Calculated properties

Sr₅Pt₂Cu₂Sb₄Cl₂ (R3̄m)
functional: r²SCAN+rVV10
magnetic moment per formula unit: 0.00 μB

FeSc₂GaO₆ (Ibca)
functional: r²SCAN+U
magnetic moment per formula unit: 0.00 μB

MnAu₂ (C2/m)
functional: PBEsol
magnetic moment per formula unit: 0.00 μB

ErCoAgB₂ (I4̄m2)
functional: r2SCAN
remark: another spin order may be lower
magnetic moment per formula unit: 4.04 μB

Ag₂ZnFeF₇ (Ima2)
functional: PBE+U
magnetic moment per formula unit: 0.00 μB

Ca₂Fe₂TaN₅ (Pnnm)
functional: r2SCAN
magnetic moment per formula unit: 0.00 μB

Co2FeIn (Immm)
functional: HSE06
remark: another spin order may be lower
magnetic moment per formula unit: 6.86 μB

NaPd₃H (Amm2)
functional: r2SCAN
magnetic moment per formula unit: 0.00 μB

Pt₂Hf₇N₆ (R3̄m)
functional: r2SCAN
magnetic moment per formula unit: 0.00 μB

YFe₄Ge₂ (Pnnm)
functional: r2SCAN
magnetic moment per formula unit: 9.82 μB

Nb2FeNiSi2 (Pmc21)
functional: r2SCAN
magnetic moment per formula unit: 0.00 μB

Fe₉Se₂S₆ (I4/mmm)
functional: PBEsol
remark: another spin order may be lower
magnetic moment per formula unit: 8.32 μB

LiAu2Br4 (P-42m)
functional: rev-vdW-DF2
magnetic moment per formula unit: 0.00 μB

Li₅Fe₃O₈ (P1)
functional: r²SCAN+U
magnetic moment per formula unit: 0.00 μB

Ba6Au3Sb (Amm2)
functional: r2SCAN
magnetic moment per formula unit: 0.00 μB

TlFeF₄ (P2₁/m)
functional: r²SCAN+U
magnetic moment per formula unit: 0.00 μB

BaTeF6 (Cm)
functional: r2SCAN
magnetic moment per formula unit: 0.00 μB

Ag₂CuO₄ (P1̄)
functional: r²SCAN+U
magnetic moment per formula unit: 0.00 μB

two-layer pseudowollastonite (calcium metasilicate)
functional: r2SCAN
magnetic moment per formula unit: 0.00 μB

Cs₃KO (P6₃/mmc)
functional: PBE
magnetic moment per formula unit: 0.00 μB

gallium(II) selenide (GaSe) (Iba2)
functional: vdW-DF-cx
magnetic moment per formula unit: 0.00 μB

KAcGe (Pnma)
functional: r2SCAN
magnetic moment per formula unit: 0.00 μB

Rh₂RuO₆ (P4₂/mnm)
functional: r2SCAN
remark: the magnetic order is undecided
magnetic moment per formula unit: 0.04 μB

CsSrBi (F4̄3m)
functional: r²SCAN+rVV10
magnetic moment per formula unit: 0.00 μB